compound; space group; functional; result
Sn4SSe2Te; Cmmm; DFT-r2SCAN; "unit cell volume 442.3 Å³; number of atoms in the cell 16; volume per atom 27.64 Å³"
tantalum titanium niobium silicide (TaTiNb4Si4); P4/m; SOGGA; "unit cell volume 152.8 Å³; number of atoms in the cell 10"